DFT results

compound & symmetry & functional & result \\
\hline
CrIn$_2$S$_4$ & Imma & DFT (r2SCAN) & rms displacement along one axis at 0 K (In) 0.041 Å; rms displacement along one axis at 0 K (Cr) 0.048 Å; rms displacement along one axis at 0 K (S) 0.052 Å \\
MoVSc$_2$O$_6$ & R3 & r²SCAN+U & rms displacement along one axis at 0 K (Sc) 0.040 Å; rms displacement along one axis at 0 K (V) 0.037 Å; rms displacement along one axis at 0 K (Mo) 0.031 Å; rms displacement along one axis at 0 K (O) 0.053 Å \\
GdBa$_2$Cl$_7$ & P2$_1$/c & r²SCAN+rVV10 & rms displacement along one axis at 0 K (Ba) 0.043 Å; rms displacement along one axis at 0 K (Gd) 0.037 Å; rms displacement along one axis at 0 K (Cl) 0.062 Å \\
ordered MoSe$_{1.5}$S$_{0.5}$ & P3m1 & r²SCAN+rVV10 & rms displacement along one axis at 0 K (Mo) 0.032 Å; rms displacement along one axis at 0 K (Se) 0.037 Å; rms displacement along one axis at 0 K (S) 0.045 Å \\
CaAl2Si2-type Cd$_2$BaAs$_2$ & - & r²SCAN+rVV10 & rms displacement along one axis at 0 K (Ba) 0.039 Å; rms displacement along one axis at 0 K (Cd) 0.043 Å; rms displacement along one axis at 0 K (As) 0.043 Å \\
Co$_2$SrF$_6$ & P-31m & r²SCAN+U & rms displacement along one axis at 0 K (Sr) 0.042 Å; rms displacement along one axis at 0 K (Co) 0.044 Å; rms displacement along one axis at 0 K (F) 0.068 Å \\
tolovkite (IrSbS) & - & DFT (r2SCAN) & rms displacement along one axis at 0 K (Ir) 0.026 Å; rms displacement along one axis at 0 K (Sb) 0.030 Å; rms displacement along one axis at 0 K (S) 0.043 Å \\
chalcopyrite In$_{0.5}$Ga$_{0.5}$Sb & - & r²SCAN+rVV10 & rms displacement along one axis at 0 K (In) 0.043 Å; rms displacement along one axis at 0 K (Ga) 0.046 Å; rms displacement along one axis at 0 K (Sb) 0.040 Å \\
ReO2 & Pbcn & DFT (r2SCAN) & rms displacement along one axis at 0 K (Re) 0.022 Å; rms displacement along one axis at 0 K (O) 0.048 Å \\
ordered Sr$_{0.8}$Ca$_{0.2}$Te & I4/mmm & r²SCAN+rVV10 & rms displacement along one axis at 0 K (Sr) 0.045 Å; rms displacement along one axis at 0 K (Ca) 0.058 Å; rms displacement along one axis at 0 K (Te) 0.041 Å \\
GaS & C2/m & r²SCAN+rVV10 & rms displacement along one axis at 0 K (Ga) 0.045 Å; rms displacement along one axis at 0 K (S) 0.051 Å \\
BaCo(SeO3)2 & Pnma & r²SCAN+U & rms displacement along one axis at 0 K (Ba) 0.041 Å; rms displacement along one axis at 0 K (Co) 0.042 Å; rms displacement along one axis at 0 K (Se) 0.039 Å; rms displacement along one axis at 0 K (O) 0.064 Å \\